Within DD-RSH-CAM, V_Se in ordered W0.875Mo0.125Se2 in P-6m2, hexagonal (6n site at (0.5, 0.5, 0.37)) is found to have a transition level above valence band (0/-1) of 1.00 eV and a transition level below conduction band (0/-1) of 0.47 eV.
Within r2SCAN, Sc2Co2Ga in Immm, orthorhombic is found to have a field gradient Vzz (Sc) of -2.32 ×10²¹ V/m², a field gradient's asymmetry (Sc) of 0.60, a quadrupole coupling size (Sc) of 12.4 MHz, a highest NQR line (Sc) of 2.55 MHz, a field gradient Vzz (Co) of 1.04 ×10²¹ V/m² and a field gradient's asymmetry (Co) of 0.55.